Computed values

crystal, symmetry, method, unit-cell volume [Å³], number of atoms in the cell
InGa5NSb5, Pmm2, PBEsol, 309.1, 12